Calculated properties

## NiZr₂S₄ (nickel zirconium sulfide) (Fd3̄m)
r2SCAN meta-GGA results
wavelength of the reflectance dip: 520 nm
minimum reflectance of the dip: 24 %

## Pb₅Bi₂S₈ (lead bismuth sulfide) (C2/m)
r2SCAN meta-GGA results
magnetic moment per atom: 0.00 μB/atom